Calculated properties

aluminium phosphide (AlP) [Cmc2₁, #36] by DFT-PBEsol → Debye temperature from elastic constants 526.5 K [experiment: AlP (F-43m): Debye temperature 687 K (300 K)]
HfPd₂O₆ [P-31m, #162] by DFT-PBEsol → Debye temperature from elastic constants 507.8 K
Pb3Ge2Si [Imm2] by DFT-PBEsol → Debye temperature from elastic constants 180.5 K
MgPb₂SnSe₄ [C2/m, #12] by DFT-PBEsol → Debye temperature from elastic constants 226.1 K
Ba2SrCaO4 [P4/mmm] by SevenNet-0 (machine-learned potential) → Debye temperature from elastic constants 338.8 K
YScAg₄ [C2/m, #12] by DFT-HSE06 → Debye temperature from elastic constants 269.2 K
La₃As₂S [Immm, #71] by DFT-PBEsol → Debye temperature from elastic constants 295.1 K
ordered Cs₀.₂₅Rb₀.₇₅ScS₂ [R3m, #160] by MACE-MPA-0 (machine-learned potential) → Debye temperature from elastic constants 308.2 K